ordered CdS0.2Te0.8 in I-4, No. 82 by PBEsol → calculated band gap 0.65 eV
InSe (0001) [R3m] on top of Mg3Sb2 (10-11) [P-3m1] by r2SCAN+rVV10 with HSE06 band edges → valence band offset of the film with respect to the substrate -1.75 eV, conduction band offset of the film with respect to the substrate -1.14 eV
BaLu2O4 in Fd-3m by HSE06 → electron effective mass 0.40 m0
Rb2UF8 in Imm2 by r2SCAN shifted to the HSE06 gap → RI (long-wavelength limit) 1.60, ion-clamped dielectric constant 2.55, n at 589 nm 1.63, birefringence Δn at long wavelengths 0.047, refractive-index anisotropy at 589 nm 0.051, Vd 24
YCuOSe in P4/nmm, No. 129, zirconium-on-yttrium substitution (Zr_Y) by HSE06 → (1+/0) thermodynamic transition level above the valence band edge 1.99 eV, (1+/0) thermodynamic transition level below the conduction band edge 0.44 eV, (0/1-) thermodynamic transition level above the valence band edge 2.02 eV, (0/1-) thermodynamic transition level below the conduction band edge 0.41 eV
Zr5Ir2In4 in Pbam by r²SCAN → DOS at EF with SOC 0.25 per eV per atom
AgAlO2 in P63/mmc, No. 194, europium-on-silver substitution (Eu_Ag), in equilibrium with the host's decomposition products by r2SCAN with HSE06 band edges (remark: further charges may be stable) → defect formation energy of the +2 charge state for EF at the valence band edge 1.77 eV, defect formation energy of the +1 charge state for EF at the valence band edge 2.97 eV, defect formation energy of the 0 charge state for EF at the valence band edge 5.70 eV
SrPt5Si3 in Cmcm by r²SCAN → maximum ρλ over the transport axes 31.5 ×10⁻¹⁶ Ω m²
Ba4AsSe3 in Pm-3m, No. 221 by HSE06 → calculated single-spin-channel band gap 2.31 eV
Rb2Tl3GaBr6 in C2/m, No. 12 by r2SCAN+rVV10 shifted to the HSE06 gap → direct-transition absorption onset at α = 1 × 10⁴ cm⁻¹ 3.29 eV, calculated energy difference ΔE (absorption onset minus band gap) 0.04 eV, direct-transition absorption onset at α = 10 × 10⁴ cm⁻¹ 4.00 eV, coefficient of direct absorption for 589 nm light 0.00 per μm, ideal PCE at 0.5 μm absorber thickness (direct transitions only) 2.2 %
Cs2LiLaI6 in P-3m1 by r2SCAN+rVV10 → energy separation ΔE to the next valence band 0.10 eV
pyrochlore Gd2Zr2O7 by r2SCAN and HSE06 → position of the strongest infrared absorption band 321 1/cm, absolute infrared intensity of the most intense band 5779 km/mol, total intensity of the IR-active modes 13136 km/mol, highest longitudinal-optic (LO) polar mode frequency 691 1/cm
C9H11BBrF4FeO2Sb in P-1, No. 2 by r2SCAN+rVV10 → electric field gradient Vzz at B 0.31 ×10²¹ V/m², EFG asymmetry parameter η at the B site 0.40, B quadrupolar coupling constant CQ (absolute value) 0.300 MHz, B NQR frequency ν_NQR (highest line) 0.154 MHz, electric field gradient Vzz at Br 47.0 ×10²¹ V/m², EFG asymmetry parameter η at the Br site 0.05
ordered Hf2OsAl1.5In1.5 in P-6m2, No. 187, m/n superlattice, m = 1, n = 1 by optB88-vdW → mean density of states in a window of roughly ±0.4 eV centred on EF 0.666 states/eV per atom
Cs4BiSbCl12 in I41/amd by r2SCAN+rVV10 → specific heat cv at 298 K 0.333 J g⁻¹ K⁻¹
La2C2N4ClF in Pm, No. 6 by PET-MAD-S 1.6 (machine-learned potential) → B0 75 GPa